Simulation summary

| formula | space group | theory | result |
|---|---|---|---|
| Ta6Mn7 | R-3m | r2SCAN meta-GGA | unit-cell volume (hexagonal axes, 39 atoms) 581.5 Å³ |
| SbF3 | Ama2 | r2SCAN0 | volume of the unit cell (Z = 4) 262.9 Å³; volume per atom 16.43 Å³ |
| Ru3Co4Ni | Pm | MACE-MPA-0 (machine-learned potential) | volume of the unit cell 97.42 Å³; number of atoms in the cell 8 |
| La2ScTiO6 | I4/m | MACE-MPA-0 (machine-learned potential) | unit-cell volume 256.4 Å³; number of formula units Z 2 |
| IrB3 | P-6m2 | r2SCAN+SOC | conventional cell volume (Z = 1) 34.01 Å³ |
| Ag2ScGaSSe3 | P1 | HSE06 hybrid DFT | unit cell volume (8 atoms) 205.0 Å³; volume per atom 25.62 Å³ |
| Hf2WN | Immm | DFT-LDA | unit cell volume (8 atoms) 121.8 Å³; volume per atom 15.22 Å³ |
| GaInAsBi | P3m1 | r2SCAN meta-GGA | unit cell volume (12 atoms) 362.5 Å³ |
| TiCrC | P-62m | r2SCAN meta-GGA | cell volume (Z = 3) 91.44 Å³; volume per atom 10.16 Å³ |
| Pt2Ni2CuRu3 | Fmmm | r2SCAN meta-GGA | conventional cell volume 418.2 Å³; number of atoms in the cell 32 |
| TiNiAl2 | Cmcm | DFT-LDA | unit cell volume (Z = 4) 220.7 Å³ |
| VO | P-6m2 | r2SCAN+U | volume of the conventional unit cell (20 atoms) 201.4 Å³ |
| Ag2H6P2IBr | Pm | DFT (PBEsol) | cell volume (Z = 1) 207.7 Å³ |
| SnCoO2 | Pmmm | DFT (PBE) | unit cell volume (Z = 1) 51.01 Å³; volume per atom 12.75 Å³ |
| vacancy-ordered double perovskite Rb2PdBr6 | Fm-3m | DFT (PBE) | volume of the conventional unit cell (Z = 4) 1229 Å³ |
| InVO4 | P-421m | DFT (PBEsol) | unit cell volume 135.5 Å³; number of formula units Z 2; volume per atom 11.29 Å³ |